DFT results

Q: What does r²SCAN+rVV10 give for Sr2Bi3 [Pnna, #52]?
A: The density of states at the Fermi level is 0.26 per eV per atom.